Computed values

At the r2SCAN level, a (100) slab of samarium monosulfide (Fm$\bar{3}$m) shows a surface energy of 0.65 J/m^2.
At the HSE06 level, FeCo4Pt (P6/mmm) (+1.5% shear strain between [0001] and [11-20]) shows a total magnetic moment per atom of 1.88 Bohr magnetons per atom.